Computed values

compound; space group; functional; C_abs/V of a small sphere in water (400–700 nm) [μm²/μm³]; C_abs/V of a small sphere in water (700–1350 nm) [μm²/μm³]
Ga₂ZnLa₃; No. 123; r2SCAN meta-GGA; 16; 3.7
SnGa₂In₂; No. 127; r2SCAN meta-GGA; 4.2; 1.1